| Compound | Space group | System | Theory | Calculated band gap [eV] | measured |
|---|---|---|---|---|---|
| LiInNpBr6 | P-31c | - | HSE | 1.4 | - |
| Au2 Na1 P1 Se4 | I222, #23 | pressure: 1.5 GPa | evGW0@r²SCAN | 2.1 | - |
| ZnAs2 | P21/c | - | HSE | 0.9 | band gap 0.9 eV (298 K) |
| Ag5 Ca1 F8 | I4̄, #82 | - | HSE | 1.7 | - |
| ZrPdAuZn | F-43m | - | GGA-PBEsol | 0.0 | - |
| rock salt RbF | Fm3̄m, #225 | r²SCAN-relaxed geometry | HISS | 8.7 | band gap 10.3 eV (rock salt, mostly low-temperature values) |
| O9 V3 Zr1 | Cc, #9 | - | HSE | 2.0 | - |
| Al5 As2 Bi3 | R3m, #160 | fixed Al₅As₂Sb₃ cell | evGW@r²SCAN | 0.9 | - |
| ordered Mg₀.₅Cd₀.₅S₀.₅Te₀.₅ | R3m, #160 | biaxially strained by +2% in the (0001) plane | HSE | 1.7 | - |
| KOH | P21/c | - | GW (G0W0@r²SCAN) | 7.2 | - |
| Li1 Ti1 | P4/nmm, #129 | - | optB88-vdW | 0.0 | - |
| Ba1 Bi1 K1 | F4̄3m, #216 | - | CAM-B3LYP | 3.5 | - |
| Br3 Cu2 F1 | C2/m, #12 | - | HSE | 1.1 | - |
| Be2 Te3 Zn1 | Cc, #9 | - | r²SCAN+rVV10 | 2.3 | - |
| SrCa3Sn4O12 | Pm | - | HSE | 4.0 | - |
| C1 Sn5 | P6̄m2, #187 | - | r²SCAN+SOC | 0.0 | - |